Calculated properties

Within r²SCAN0+SOC, CsRbH2Br4 (I422) (on the lattice of CsRbH2Cl4) is found to have a theoretical E_gap of 6.7 eV.
Within HSE06, Ag2 Br2 Cl1 Na1 (Cmc2₁) is found to have a theoretical E_gap of 3.3 eV.
The (001) surface of Ga1 Ir1 Sc1 (Pnma) (15.0 Å slab) was studied in rMS-RPBEl, where its theoretical E_gap equals 0.0 eV.
Within HSE06, F2 O3 W1 Zn1 (Cmcm) is found to have a theoretical E_gap of 5.1 eV.
Within DD-RSH-CAM+SOC, F4 La1 Lu3 S4 (Imm2) is found to have a theoretical E_gap of 3.8 eV.
Within HSE06, Al1 Si1 Y1 (P4/nmm) is found to have a theoretical E_gap of 0.0 eV.
Within r²SCAN, BaMgO2 (P4/nmm) is found to have a theoretical E_gap of 3.2 eV.
Within HISS, Ca2SiO4 (C2/c) is found to have a theoretical E_gap of 7.1 eV.